Computed values

[LDA+U] Rb3CrCl6 (I4/mmm) (remark: another spin order may be lower): total magnetic moment = 3.0 μB/formula unit
[r2SCAN] CsMgH3 (R-3m): magnetic moment = 0.00 μB/formula unit
[PBE+D3(BJ)] CoNiO4 (P2/m) (remark: other calculations of this phase find no net moment): net magnetic moment per f.u. = 0.99 Bohr magnetons
[r²SCAN+rVV10] PrNi5 (P6/mmm) (remark: 4f moments left out): net magnetic moment per f.u. = 1.84 Bohr magnetons
[r²SCAN+U+rVV10] SrAg2MnCl6 (R-3): total magnetic moment = 5.0 μB per formula unit
[r2SCAN] ZrW3O8 (P63mc): magnetic moment = 0.00 μB per formula unit
[r2SCAN] Ca3Ta2O8 (I41/a): net magnetic moment = 0.00 μB/formula unit
[r²SCAN+rVV10] LiScUSe4 (Imma): net moment = 0.00 μB/formula unit
[r2SCAN] V4MnO10 (C2/m) (remark: another spin order may be lower): magnetic moment per formula unit = 7.01 μB
[r2SCAN] Sr2FeN2 (P-1) (remark: the magnetic order is undecided): net magnetic moment = 0.4 μB per formula unit
[LDA] HfVO4 (Pmn21) (remark: doubtful; another spin order may be lower): total spin moment = 0.94 μB/formula unit
[BEEF-vdW] Nd3Te4 (I-43d) (remark: 4f moments left out): magnetic moment = 0.00 μB per formula unit
[r2SCAN] NbMn2Co4Ge (P4/mmm): magnetic moment per formula unit = 10.99 μB
[r2SCAN] Hf2VPt (P4/mmm): magnetic moment = 1.93 μB/formula unit
[r2SCAN] Mg2Fe3P (R-3m): total magnetic moment = 0.00 μB/formula unit
[LDA] CoNi (P4/nmm): total spin moment per formula unit = 2.17 μB
[PBEsol] Cu3Au-type La3In (Pm-3m): magnetic moment = 0.00 μB per formula unit
[r2SCAN] ZrGaSn (I4/mmm): magnetic moment = 0.00 μB per formula unit
[r²SCAN+U] Fe2O3 (P21/m): total magnetic moment = 0.00 μB/formula unit
[r²SCAN+rVV10] RuVO2F6 (C2): total magnetic moment = 0.00 μB per formula unit
[v2-sregTM] MnCo3Pd (Imm2) (remark: another spin order may be lower): net magnetic moment = 6.54 μB/formula unit
[r2SCAN] CaPd3 (Pm-3m): magnetic moment = 0.00 μB per formula unit
[r2SCAN] L11 PtAg (R-3m): magnetic moment per formula unit = 0.00 μB
[r2SCAN] ThAl2Si2 (I4/mmm): magnetic moment = 0.00 μB per formula unit